First-principles data

| crystal | symmetry | system | theory | remark | result |
|---|---|---|---|---|---|
| Pb3Bi2S6 | Cmcm | - | DFT-PBEsol | from a calculation that gave no moduli | elastic stiffness coefficient c<sub>11</sub> 99.4 GPa; elastic stiffness coefficient c<sub>12</sub> 44.5 GPa; elastic stiffness coefficient c<sub>13</sub> 35.0 GPa; elastic stiffness coefficient c<sub>33</sub> 94.4 GPa; elastic stiffness coefficient c<sub>44</sub> -3.9 GPa; elastic stiffness coefficient c<sub>66</sub> 40.6 GPa |
| KNaMoO<sub>2</sub>F<sub>4</sub> (100) surface | P4/nmm | film thickness 6.0 Å | DFT-PBEsol | - | specific surface energy 0.16 J/m^2 |